{"compound": "ThPb2", "space_group": "P4/nmm", "method": "DFT-PBEsol", "volume of the unit cell (Z = 2) [Å³]": 180.4}
{"compound": "NaVO3", "space_group": "Cc", "method": "DFT (r2SCAN)", "volume of the unit cell (20 atoms) [Å³]": 219.8}
{"compound": "Li2Cu7S6", "space_group": "P3m1", "method": "DFT (r2SCAN)", "volume of the unit cell [Å³]": 231.8, "number of atoms in the cell": 15}
{"compound": "Pb4SeS3", "space_group": "Cmmm", "method": "r²SCAN+rVV10", "volume of the unit cell [Å³]": 430.4, "number of formula units Z": 2}
{"compound": "AlTiTaN4", "space_group": "I4/mmm", "method": "DFT (r2SCAN)", "volume of the unit cell [Å³]": 290.1, "number of formula units Z": 4}
{"compound": "KMnCl3", "space_group": "P4/mbm", "method": "r²SCAN+U", "volume of the unit cell [Å³]": 250.4, "number of formula units Z": 2}
{"compound": "TiS2 (titanium disulfide)", "space_group": "P42/nmc", "method": "r²SCAN+D3(BJ)", "volume of the unit cell (Z = 2) [Å³]": 144.7}
{"compound": "15R-zinc sulfide", "space_group": "R3m", "method": "DFT (r2SCAN)", "volume of the unit cell (hexagonal axes) [Å³]": 587.8, "number of formula units Z": 15, "volume per atom [Å³]": 19.59}
{"compound": "Pb2Tb2O7", "space_group": "Fd-3m", "method": "DFT (r2SCAN)", "volume of the unit cell (88 atoms) [Å³]": 1219}
{"compound": "ordered Cd0.2Hg0.8S", "space_group": "R3m", "method": "Stillinger-Weber (force field)", "volume of the unit cell (hexagonal axes, 30 atoms) [Å³]": 752.1}
{"compound": "NbSe2S2", "space_group": "C2/m", "method": "DFT (r2SCAN)", "volume of the unit cell [Å³]": 529.2, "number of atoms in the cell": 20}
{"compound": "LaNi2In", "space_group": "R-3m", "method": "SevenNet-l3i5 (machine-learned potential)", "volume of the unit cell (hexagonal axes, 12 atoms) [Å³]": 241.0}
{"compound": "C19H17N", "space_group": "P21", "method": "r²SCAN+rVV10", "volume of the unit cell [Å³]": 677.8, "number of atoms in the cell": 74}
{"compound": "Sn3Se4", "space_group": "C2/m", "method": "r²SCAN+D3(BJ)-ATM", "volume of the unit cell [Å³]": 385.6, "number of formula units Z": 2}
{"compound": "InGa2AsSb2", "space_group": "Cm", "method": "DFT-PBEsol", "volume of the unit cell [Å³]": 681.8, "number of formula units Z": 4}
{"compound": "La6Ir3Pt", "space_group": "P21/m", "method": "DFT (r2SCAN)", "volume of the unit cell (Z = 2) [Å³]": 583.8}